Pd8CuSi2 in Immm; DFT (r2SCAN); calculated E_gap 0.00 eV